hexagonal Laves phase LaOs₂
functional: vdW-DF3-opt2
unit cell volume: 228.1 Å³
number of atoms in the cell: 12

LaCrNi₂Tl₆ (space group Pmmn)
functional: GGA-PBE
unit cell volume: 464.4 Å³
number of formula units Z: 2

Hg₂SSe (space group Amm2)
functional: rev-vdW-DF2
unit-cell volume: 190.5 Å³
number of formula units Z: 2
volume per atom: 23.81 Å³

Ac2ThO5 (space group R-3m)
functional: r²SCAN
unit cell volume (hexagonal axes, Z = 3): 406.3 Å³

ZrWV₂C₄ (space group C2/m)
functional: HSE
volume of the conventional unit cell: 161.2 Å³
number of atoms in the cell: 16
volume per atom: 10.07 Å³

BaSrTiNbO₆ (space group F4̄3m)
functional: GGA-PBEsol
unit cell volume: 511.2 Å³
number of formula units Z: 4
volume per atom: 12.78 Å³

SrCaRu (space group C2/m)
functional: r2SCAN+rVV10
unit cell volume (12 atoms): 403.6 Å³
volume per atom: 33.63 Å³

alpha-cristobalite SiO2 (space group P41212)
functional: PET-OMAD-S (machine-learned potential)
cell volume (Z = 4): 178.6 Å³
volume per atom: 14.89 Å³

Rb2MnI4 (space group I4/mmm)
functional: LDA
remark: not the ground state
conventional cell volume (Z = 2): 541.0 Å³

PbSi2CGe2 (space group P3m1)
functional: r2SCAN+rVV10
unit cell volume: 112.1 Å³
number of formula units Z: 1
volume per atom: 18.69 Å³

Hf₂PtNiGe₂ (space group Cm)
functional: GGA-PBEsol
cell volume: 212.0 Å³
number of atoms in the cell: 12

ScIrSn (space group Pnma)
functional: r2SCAN+rVV10
unit cell volume (12 atoms): 230.9 Å³